DFT results

C4CrTi3 in R-3m by SevenNet-0 (machine-learned potential) -> conventional cell volume (hexagonal axes) 232.4 Å³, number of formula units Z 3
Ag2Ga4VZr in P4mm by r2SCAN (remark: doubtful: the cells may be in different spin or electronic states, so their differences needn't come from the stated change) -> conventional cell volume 135.5 Å³, number of formula units Z 1